tetragonal Ca2Ir [I4/mcm], 193Ir nuclear gamma resonance (NGR) spectrum by r²SCAN => Ir isomer shift relative to Ir metal 1.49 mm/s
monoclinic Cu2F9InRb3 [C2/m] by r²SCAN => local magnetic moment on Cu 0.42 μB
hexagonal MgPd6Si4 [P-6m2] by r²SCAN => EFG Vzz (Mg) -0.36 ×10²¹ V/m², asymmetry parameter η of the Mg EFG tensor 0.00, absolute value of eQV_zz/h at the magnesium nucleus 1.72 MHz, highest-frequency Mg NQR line 0.515 MHz
monoclinic Al11IrSr [C2/m] by r²SCAN => stiffness coefficient c44 44.3 GPa, stiffness coefficient c55 48.9 GPa, stiffness coefficient c66 59.3 GPa, stiffness coefficient c15 -0.8 GPa, stiffness coefficient c25 -11.5 GPa, stiffness coefficient c35 1.4 GPa
EuMnOsP2 [I-4m2] by r²SCAN => occupied Os 5d band centre relative to EF -3.55 eV, 3p orbital population per P atom (occupied states) 3.6, occupied P 3p band centre relative to EF -4.71 eV
KFe4HC13O13 [Cc] by r2SCAN+rVV10 shifted to the HSE06 gap => n∞ 2.02, optical dielectric constant 4.06, optical constant n at 589 nm 2.15, zero-frequency electronic birefringence Δn(0) 0.126, birefringence Δn at 589 nm 0.221, E_onset (direct absorption, α = 1/μm) 2.70 eV
orthorhombic FeMg5Rh6 [Immm] by r²SCAN => magnetic moment 0.00 μB/atom
hexagonal BaHfO9Si3 [P-6c2], Ba-site Er, growth conditions most conducive to defect formation by r2SCAN with HSE06 band edges => formation energy for EF in the middle of the band gap 1.26 eV
FeCo3Ni8 [P-31m] by r²SCAN => G-modulus 96.9 GPa, E 253 GPa, Poisson's ratio σ 0.31, ρ 9.12 g/cm^3, hydrostatic bulk modulus 218 GPa, universal anisotropy index A^U 0.28
trigonal BaO8SSeSr [P3m1], +0.5% biaxial strain parallel to (10-10) by r²SCAN => volume per atom 17.9 Å^3/atom
monoclinic Ag2CoY8 [Cm] by r²SCAN => magnetic moment 0.07 μB/atom
orthorhombic CGaHf3 [Cmcm] by r²SCAN => bulk elastic modulus 157 GPa
ScZrFe4 [F-43m], j: 1.0, double counting: fixed, bands: r2scan, kelvin: 600 by r2SCAN+DMFT at 600 K with J = 1 eV and a fixed double counting => magnetic-ion character at the poorer band edge in DMFT, set to 0 if gapless or if a wide band determines the gap 0.00 %
orthorhombic Ga4SrTe7 [Pmn2_1] by r2SCAN+rVV10 => average QTAIM charge of Sr 1.55 e, average QTAIM charge of Ga 0.68 e, average QTAIM charge of Te -0.61 e
MoS2 monolayer/a-B0.9Al0.1O1.5 interface by r²SCAN (remark: a learned potential made the glass; this method failed its lab check) => density of the dielectric 1.621 g/cm^3, ε_inf (insulator) 1.967
L21 Fe2MnSi, double counting: fixed, bands: pbesol, kelvin: 600 by PBEsol+DMFT at 600 K with a fixed double counting, paramagnetic => DMFT gap in the paramagnetic phase 0.0 eV, long-lived local magnetic moment (DMFT) 2.72 μB, largest instantaneous local magnetic moment along one axis from DMFT 3.06 μB